DFT results

Calculations on hole self-trapping in C22H14 [P21] with r²SCAN+rVV10 (remark: no self-trapped carrier was found) yield a trapping energy of 0.00 eV.

With r²SCAN with spin–orbit coupling, we obtain for MgBa2Te3 [Pnma] a r2SCAN gap with the coupling of 1.70 eV.

Calculations on Ta5As4 [I4/m] with PBEsol with spin–orbit coupling yield a plasma energy (a) of 2.2 eV and a plasma energy (c) of 3.0 eV.

Calculations on Co5Sr6O15 [C2] (at 300 K) with r²SCAN+U yield a lattice thermal conductivity of 2.7 W/(m K), an isotopically pure lattice thermal conductivity of 2.7 W/(m K), a lattice thermal conductivity in 100 nm grains of 2.4 W/(m K), a lattice thermal diffusivity of 1.0 mm²/s, an isochoric heat capacity of 2.58 MJ/(m³ K) and a heat capacity weighted anharmonic linewidth percent of frequency of 2.8.